Simulation summary

Within hybrid DFT (HSE06), the Al<sub>10</sub>MgO<sub>16</sub>(11-20) surface (No. 160) (terminated by half a layer of Al<sub>4</sub>O<sub>8</sub> over MgAl<sub>6</sub>O<sub>8</sub>, from the bulk band edges) is found to have a surface ionisation energy of 7.77 eV. TiCrIrAl (F-43m) was studied in r2SCAN with spin–orbit coupling, where its m<sub>orb</sub>(Ir) for M ∥ [110] equals 0.011 Bohr magnetons. Within DFT (r2SCAN), Sr2Ir4SnGe3 (P-4m2) is found to have a maximum ρλ over the transport axes of 71.1 ×10⁻¹⁶ Ω m². Within r2SCAN+U, Ti<sub>3</sub>Fe<sub>5</sub>O<sub>12</sub> (No. 1) is found to have a net magnetization of 0.20 μ_B/atom.